Calculated properties

Compound	Space group	System	Theory	d_max from Y to its first coordination shell [angstrom]	out-of-plane strain ε⊥ for the (010) orientation [%]
Ga1 In2 P3 Y6	C2/m	-0.5% (010) biaxial strain	r²SCAN	3.192	0.343